Calculated properties

r2SCAN run on Al6 Nb1 Ta1 [P4/mmm] finished: mean imaginary dielectric constant ε₂ due to interband transitions at wavelengths of 800 to 2500 nm = 12
r2SCAN+U run on Ba1 Ca1 F7 Fe1 [P2/c], (010) surface, top layer half a plane of F, then 2 F, from the bulk band edges finished: surface IP = 8.67 eV